First-principles data

BEEF-vdW predicts that Pb2Sn2HgS5 (space group R3m) has a computed energy gap of 0.31 eV.
r2SCAN predicts that cubic Ca6Y2O (space group Fm-3m, No. 225) has a computed energy gap of 0.00 eV.
TPSSh gives triclinic Fe2P2N3Br3 (space group P1, No. 1) (remark: doubtful) a computed energy gap of 1.35 eV.
HSE06 predicts that tetragonal C9H20Br5N (space group I-4, No. 82) has a computed energy gap of 3.68 eV.
r2SCAN gives monoclinic ordered Sc0.5In0.25Al0.25N (space group Pm, No. 6) (+1.5% biaxial strain in the (010) plane) a computed energy gap of 2.27 eV.
HSE06 gives Ca3Au2Sn (space group P4/mmm) a computed energy gap of 0.00 eV.
As measured, MoSe2 (P63/mmc) has a band gap of 1.1 eV (2H, indirect). HSE06+D3 predicts that hexagonal molybdenum diselenide (space group P6_3/mmc, No. 194) has a computed energy gap of 1.12 eV.
When CaI2 (P-3m1) is measured, the band gap is 6.0 eV. HSEsol predicts that CaI2 (space group P-3m1) has a computed energy gap of 4.63 eV.